DFT results

Nb2W in P-1 by DFT-r2SCAN -> cell volume V (6 atoms) 102.9 Å³, volume per atom 17.16 Å³
VSnSe2Te2 in P3m1 by r²SCAN+rVV10 -> cell volume V 156.4 Å³, number of atoms in the cell 6
VAgNa4Cl8 in Cmmm by r²SCAN+U+rVV10 -> cell volume V (28 atoms) 663.3 Å³
FeMgRb2H6 in P-3m1 by DFT-r2SCAN -> cell volume V (10 atoms) 149.0 Å³, volume per atom 14.90 Å³
SnCdBeO4 in P-421m by MACE-MPA-0 (machine-learned potential) -> cell volume V 185.1 Å³, number of formula units Z 2
TlVO3·H2O in P21 by DFT-r2SCAN -> cell volume V (Z = 2) 226.4 Å³
AlGaP2 in P3m1 by PET-OMat-S (machine-learned potential) -> cell volume V 167.1 Å³, number of formula units Z 2
C23H12F3NO6Se4 in P-1 by rVV10 -> cell volume V (Z = 2) 1135 Å³